Rb2S2 (space group P-62m) was studied in HSE06, where its calculated least direct gap equals 2.83 eV and its calculated band gap with spin-orbit coupling equals 2.66 eV.
Within r2SCAN, Sc2GeO5 (space group C2/c) is found to have a highest mode slope of 5.8 cm-1/GPa, a highest mode Gruneisen parameter of 1.04, a least Gruneisen parameter of modes from 50 cm-1 of -1.4 and a bulk modulus of 153 GPa.
Within r2SCAN+rVV10, C24H22Cl2CoN6O2 (space group P-1) is found to have a bulk over shear modulus of 2.04, a longitudinal sound speed of 3.68 km/s, a transverse sound speed of 2.00 km/s, a mean sound speed of 2.23 km/s, a Debye temperature of 308 K and a minimum lattice thermal conductivity of 0.92 W/(m K).
Within r2SCAN, MnNi9Ga2 (space group P4/mmm) is found to have an elastic constant (C11) of 266 GPa, an elastic constant (C12) of 161 GPa, an elastic constant (C13) of 160 GPa, an elastic constant (C33) of 260 GPa, an elastic constant (C44) of 133 GPa and an elastic constant (C66) of 136 GPa.
ordered Hf0.5Ti0.5P (space group P-3m1) was studied in r2SCAN, where its bulk modulus equals 146 GPa.
amorphous Ge27Te26Se26S21 (at.%) was studied in r2SCAN+rVV10 (remark: a learned potential made the glass; its conductivities tend to be high), where its Cahill-Pohl minimum thermal conductivity at 300 K equals 0.27 W/(m K), its Cahill-Pohl minimum thermal conductivity at high temperature equals 0.28 W/(m K), its longitudinal speed of sound equals 2.33 km/s and its transverse speed of sound equals 1.31 km/s.
TaGaF6 (space group Fm-3m) was studied in SevenNet-l3i5 (machine-learned potential), where its bulk modulus equals 34 GPa.
Within r2SCAN, CaCoCrVSe6 (space group P1) is found to have a formation energy of -1.0 eV/atom.